| Formula | Space group | Case | Method | Remark | Result |
|---|---|---|---|---|---|
| Tl₂BiSbS₄ | #74 | - | r2SCAN+rVV10 | - | electrons per atom (filled shells, Sb 5s) 1.9; band centre from the Fermi level (filled shells, Sb 5s) -8.57 eV; electrons per atom (filled shells, Sb 5p) 2.3; electrons per atom (filled shells, S 3p) 4.6; band centre from the Fermi level (filled shells, S 3p) -3.23 eV |
| PdCo3GeSi3 | R3 | at 10 GPa | HSE06 | - | calculated band gap 0.00 eV |
| SiC(110) [F4̄3m]/Sb₂Te₂Se(0001) junction | - | - | r2SCAN+rVV10 | - | work of separation 0.534 J/m²; shortest distance across 2.14 Å; interface dipole 0.912 eV |
| Sc₂GaTiO₅ | #8 | - | r2SCAN+U | - | formation energy -3.22 eV per atom |
| Y5AgS4 | C2/m | - | r2SCAN | - | calculated band gap 0.00 eV |
| ordered Mg₀.₅Zn₀.₅Se | #31 | substitutional fluorine on the selenium site, lattice site 2a (0 0.1 0.62), growth environment most favourable for its incorporation | r2SCAN+rVV10 with HSE06 band edges | - | formation energy with Fermi level at valence band top (charge +1) -0.28 eV; formation energy with Fermi level at valence band top (charge -1) 4.39 eV |
| Ba₂Sr₂NiFeMo₂O₁₂ | #166 | - | r2SCAN | - | density 6.23 g/cm³; energy above competing phases 21 meV/atom; cohesive energy 5.66 eV/atom; states at Fermi level 0.15 per eV per atom |
| ScHfSnN | #164 | - | r2SCAN | - | volume 16.7 Å³ per atom |
| monoclinic HfO₂ | - | substitutional tin on the hafnium site next to substitutional carbon on the oxygen site | HSE06 | the host may rearrange around C_O–Sn_Hf(+6); C_O–Sn_Hf(+6) may not be converged | transition level above valence band (+6/+4) 1.49 eV; transition level below conduction band (+6/+4) 4.20 eV |
| CsO₂Cl | #63 | -1.5% equibiaxial strain in (100) | r2SCAN0 | - | calculated band gap 5.29 eV |
| Ti₃NbIn₂ | #123 | at 10 GPa | PET-OMat-S (machine-learned potential) | - | lowest optical phonon at the zone centre (negative if imaginary) 95.84 cm⁻¹ |
| NASICON-type RbSn₂(PO₄)₃ | - | self-localized hole | r2SCAN | - | trapping energy 0.92 eV; level above valence band 2.46 eV; distortion energy 1.54 eV |
| Ba₃Cu₂Sc₂O₅S₂ | #139 | - | r2SCAN | - | rms displacement along one axis at 298 K (Ba) 0.086 Å; rms displacement along one axis at 298 K (Cu) 0.156 Å; rms displacement along one axis at 298 K (Sc) 0.068 Å; rms displacement along one axis at 298 K (O) 0.094 Å; rms displacement along one axis at 298 K (S) 0.100 Å |
| Ca₃Au₂In₉ | #71 | - | r2SCAN | - | interband ε2 (3 eV) 13; interband ε2 (5 eV) 4.1 |
| Sc2HfNiIr2Al3 | Amm2 | - | r2SCAN | - | states at the Fermi level per eV per atom of its element (Sc 3d) 0.68; states at the Fermi level per eV per atom of its element (Hf 5d) 0.70; states at the Fermi level per eV per atom of its element (Ni 3d) 0.43; states at the Fermi level per eV per atom of its element (Ir 5d) 0.38; states at the Fermi level per eV per atom of its element (Al 3p) 0.48 |
| Mg2GaSbN4 | Pmn21 | - | PBEsol | - | calculated band gap 1.34 eV |